Calculated properties

crystal; space group; system; experimental value; theory; remark; result
GdFe3(BO3)4; R32; -; -; revPBE+D3; D3 may have made this false; formation energy from the elements -2.02 eV atom⁻¹
Cd4Zn3S5Te2; R3m; +0.5% biaxial strain in the (0001) plane; -; r²SCAN+rVV10; doubtful: the gap is so narrow that the bands may be crossed or inverted; calculated Eg^dir 0.041 eV
Ca5CoO6; C2/m; -; -; r²SCAN+U; -; "mean onsite force constant of the calcium atoms 163 N/m; mean onsite force constant of the cobalt atoms 88 N/m; mean onsite force constant of the oxygen atoms 127 N/m"
rhombohedral lithium tantalate; -; interstitial antimony (Sb_i) diffusion, +3 charge state; -; HSE06; -; ΔEm for migration in the (0 0 1) plane 4.39 eV
monoclinic Rb3Na2NpO6; C2/m; -; -; r2SCAN; -; "n(O 2p) per atom summed over filled states 4.8; barycentre of the filled part of the O 2p band referenced to the valence band edge Ev -1.45 eV"
monoclinic La6As3P2Te; C2/m; -; -; r²SCAN+rVV10; -; C46 -9.5 GPa
triclinic Sc4Nb4(TeO4)(PO4)8(SO4)3; P1; -; -; r²SCANh; -; average volume per atom 14.6 Å^3/atom
monoclinic Cs6HCl2F3; C2/m; -; -; r²SCAN+rVV10; -; "electron density-of-states effective mass 1.3 m0; effective density of states in the conduction band at 300 K 3.6e+19 cm⁻³; energy difference between the first and second conduction bands 0.23 eV; hole mass 15 m0; hole DOS effective mass 9.7 m0; effective density of states for holes at T = 300 K 7.6e+20 cm⁻³"
monoclinic CsRbSnTeS2; C2/m; -; -; r²SCAN+rVV10; -; "n(Sn 5p) per atom summed over filled states 2.1; n(Te 5s) per atom summed over filled states 1.8; barycentre of the filled part of the Te 5s band referenced to the valence band edge Ev -9.68 eV; n(Te 5p) per atom summed over filled states 4.8; barycentre of the filled part of the Te 5p band referenced to the valence band edge Ev -0.86 eV; n(S 3p) per atom summed over filled states 4.9"
tetragonal In2Ga3N5; I-4m2; -; -; r2SCAN; without LO-TO splitting; highest-frequency Γ mode without LO–TO splitting 673 cm-1
orthorhombic V2MoAl; Ama2; -; -; r2SCAN; -; "C44 97.6 GPa; C55 63.3 GPa; C66 65.7 GPa"
CrB-type YGe; -; -; band gap = 0 eV (metallic, no gap); N12; -; calculated band gap 0.00 eV
Rb3LaPu2S6; C2/m; -; -; r²SCAN+rVV10; -; saturation magnetic polarisation Js 0.33 T
orthorhombic AcRu2Ge2; Pnma; -; -; r2SCAN; -; formation energy of the most stable exchange antisite pair 1.43 eV
tetragonal Ga3AlN4; I-42m; under uniaxial strain of -4.5% in the [001] direction; Al0.25Ga0.75N (alloy): optical gap = 4.2 eV (film, nanostructure, 10 K, approximate absorption edge, waveguide layer in GaN quantum dot heterostructure, photoluminescence excitation); mBJ; -; calculated band gap 3.38 eV
Sr2Ga2Al; C2/m; Ge substituting for Ga (9-fold site), 1 in 12; -; HSE06; -; DOS within ~0.4 eV of EF 0.373 states/eV per atom
cubic Ba2ScCmO6; Fm-3m; -; -; r2SCAN; -; "Im ε_inter at ħω = 0.75 eV 0.47; Im ε_inter at ħω = 1 eV 0.69; Im ε_inter at ħω = 1.25 eV 1.8"
Al0.25Ga0.75N/Al0.125Ga0.875N on GaN(0001); -; -; -; HSE06+SOC; -; "ΔEc (Al0.125Ga0.875N relative to Al0.25Ga0.75N) -0.140 eV; calculated Eg(Al0.25Ga0.75N) 3.68 eV; calculated Eg(Al0.125Ga0.875N) 3.47 eV"
hexagonal hafnium; P63/mmc; -; -; r2SCAN; without LO-TO splitting; highest-frequency Γ mode without LO–TO splitting 107 cm-1
delafossite CuAlO2; R-3m; F on O's site, in the growth that favours it most; -; r²SCAN with HSE06 band edges; -; "formation energy E_f of the defect with charge +1 for a Fermi level at the top of the valence band 0.63 eV; formation energy E_f of the defect with charge -1 for a Fermi level at the top of the valence band 6.67 eV"
Sr4SnS5; I4; -; -; r²SCAN+rVV10; -; "dNN(Sn–S) 2.59 angstrom; dNN(Sr–S) 2.98 angstrom"
rhombohedral Cs3Sm3NpS8; R-3m; -; -; HSE06; 4f levels left out; calculated band gap 2.89 eV
tetragonal Sr2Ir3PdGe4; P-4m2; -; -; r2SCAN; -; "dNN(Ir–Ge) 2.49 angstrom; dNN(Pd–Ge) 2.53 angstrom; dNN(Sr–Ge) 3.30 angstrom"
Sr/InAs(001) metal-semiconductor junction; -; -; -; r²SCAN with HSE06 band edges; "this method failed a lab check: a barrier's change between two contacts on one III–V crystal; this method failed a lab check: a barrier's change between two nitrides or other such compounds on Si or Ge"; "ΦBn -0.89 eV; ΦBp 1.14 eV"
tetragonal CuHg2AlS4; I-42m; -; -; HSE06; -; formation energy from the elements -0.60 eV atom⁻¹
tetragonal CoNiRh4Ga2; P4/mmm; -; -; r2SCAN; -; "plasma frequency ωp 4.16 eV; Fermi-surface rms average of vF 5.25 ×10⁵ m/s; bulk resistivity × electron mean free path 24.1 ×10⁻¹⁶ Ω m²; smallest intraband plasma frequency 4.09 eV; ħω_p (max) 4.19 eV; resistivity scaling figure of merit ρλ for the best axis 23.0 ×10⁻¹⁶ Ω m²"
orthorhombic LaRu2Al10; Cmcm; -; -; r2SCAN; -; DOS(EF) 0.23 per eV per atom
monoclinic ZnSiAsP; Cc; vacancy on the silicon sublattice (VSi), under the most favorable growth conditions for the defect; -; r²SCAN with HSE06 band edges; further charges may be stable; formation energy E_f of the defect with charge -4 for a Fermi level at the top of the valence band 8.26 eV
orthorhombic Ti3ON; Imm2; spin-orbit: if heavy; -; r²SCAN with the coupling to phonons; -; Sommerfeld constant from r2SCAN with any spin-orbit coupling correction included 12.37 mJ/(mol K²)
rhombohedral K2TiMo3O12; R-3m; -; -; r2SCAN; -; "average partial charge on potassium by Bader partitioning 0.93 e; average partial charge on titanium by Bader partitioning 2.39 e; average partial charge on molybdenum by Bader partitioning 2.92 e; average partial charge on oxygen by Bader partitioning -1.08 e"
tetragonal Y2RhIr; P4/mmm; -; -; r2SCAN; -; "real part of the dielectric constant at a wavelength of 633 nm -6.6; imaginary dielectric function ε2(633 nm) 9.5"
monoclinic aluminum niobate; -; under +4.5% shear between [100] and [010]; -; HSE06; -; "calculated Eg^dir 5.447 eV; hole effective mass (harmonic mean over directions) 2.826 m0; elastic strain energy 4.891 meV per atom; stress in shear 2.992 GPa"